Compound & Space group & Theory & Result \\
\hline
Ir₅Ni₂Si₂Ge₂ & P3m1, #156 & LDA & unit cell volume 149.6 Å³; number of atoms in the cell 11 \\
Sr32V7MoN32 & P1 & r²SCAN & volume of the conventional unit cell 1350 Å³; number of formula units Z 1 \\
Sc₄FeAg₃ & P4/mmm, #123 & r²SCAN & unit cell volume (8 atoms) 152.6 Å³ \\
La₂Mn₂O₃S₂ & I4/mmm, #139 & GGA-PBEsol & unit cell volume (Z = 2) 288.8 Å³; volume per atom 16.05 Å³ \\